formula  symmetry  theory  result
beryllium lead phosphide BePbP₂  R3m, #160  PBEsol  unit-cell volume (hexagonal axes) 248.8 Å³; number of atoms in the cell 12
AuCu3-type ScIn3  Pm-3m  r²SCAN  unit-cell volume (4 atoms) 90.56 Å³; volume per atom 22.64 Å³
tantalum tin titanium oxide Ta₂SnTiO₈  I-42m, #121  r2SCAN+rVV10  unit-cell volume 272.5 Å³; number of formula units Z 2
potassium uranium zirconium sulfide K₂UZr₂S₆  C2/m, #12  r2SCAN+rVV10  unit-cell volume (22 atoms) 560.1 Å³
Sr₂AgGeSi₂  Fmmm, #69  r²SCAN  unit-cell volume 1168 Å³; number of atoms in the cell 48
intermetallic SrCuIn₃  I4mm, #107  r2SCAN+SOC  unit-cell volume (10 atoms) 248.3 Å³; volume per atom 24.83 Å³
intermetallic BaSrGa₆Al₂  P4mm, #99  PET-OMat-S (machine-learned potential)  unit-cell volume 226.5 Å³; number of formula units Z 1
CaBiN  Pmmn  PET-OMAD-S (machine-learned potential)  unit-cell volume 125.7 Å³; number of atoms in the cell 6
cesium lithium manganese oxide CsLiMnO₃  Pmma, #51  r2SCAN+U  unit-cell volume 177.1 Å³; number of formula units Z 2; volume per atom 14.76 Å³
gold lanthanum oxide AuLaO₂  P6₃/mmc, #194  MACE-MPA-0 (machine-learned potential)  unit-cell volume 132.5 Å³; number of formula units Z 2
scandium aluminum nitride Sc₅AlN₆  C2/m, #12  PBEsol  unit-cell volume (24 atoms) 256.9 Å³
hafnium titanium tungsten nitride HfTi₂WN₄  Pmm2, #25  PBEsol  unit-cell volume 79.54 Å³; number of atoms in the cell 8
potassium barium bismuth oxide KBa₂BiO₅  Immm, #71  SevenNet-l3i5 (machine-learned potential)  unit-cell volume 355.8 Å³; number of formula units Z 2
Sr3In4Al2  C2/m  PBEsol  unit-cell volume (18 atoms) 504.1 Å³
Sb₃TeS₆  P2₁/m, #11  r2SCAN+rVV10  unit-cell volume 531.0 Å³; number of formula units Z 2
CuMn2O6  P-31m  r2SCAN+U+rVV10  unit-cell volume 84.06 Å³; number of formula units Z 1
barium strontium oxide Ba₂SrO₃  P-3m1, #164  r²SCAN  unit-cell volume 119.2 Å³; number of atoms in the cell 6; volume per atom 19.87 Å³
NaCl-type NaH  -  PBEsol  unit-cell volume 110.0 Å³; number of atoms in the cell 8
CeAgOS  P4/nmm, #129  PBEsol  unit-cell volume 136.5 Å³; number of atoms in the cell 8; volume per atom 17.06 Å³
CsHBrI  Pm, #6  r²SCAN  unit-cell volume 173.9 Å³; number of formula units Z 1; volume per atom 43.47 Å³
BaCuAs  P63/mmc  r²SCAN  unit-cell volume (Z = 2) 150.7 Å³
lithium zinc silicide Li₂ZnSi  P6₃/mmc, #194  r²SCAN  unit-cell volume (Z = 2) 127.4 Å³; volume per atom 15.93 Å³
rubidium lutetium selenide RbLuSe₂  R-3m, #166  vdW-DF  unit-cell volume (hexagonal axes, 12 atoms) 376.9 Å³
CaFe(SO₄)₂  C2/m, #12  r2SCAN+U  unit-cell volume 305.0 Å³; number of atoms in the cell 24